Simulation summary

formula  space group  method  hole transport lifetime τtr [fs]  full-matrix-element hole mobility along the axis where it is largest [cm2/V·s]  abs(S) at nh = 10¹⁸ cm⁻³ (same model) [μV K⁻¹]  valence-band DOS mass m*_DOS based on HSE06 band energies [m₀]  product of the electron mobility and the 3/2 power of the relative DOS effective mass [cm2/V·s]  product of the hole mobility and the 3/2 power of the relative DOS effective mass [cm2/V·s]
gamma-CuI  -  PBEsol, with HSE06's band energies  41  110  470  0.98  46  110
Ba₂GeSe₂S₂  Ama2  PBEsol, with HSE06's band energies  9  22  480  0.94  12  14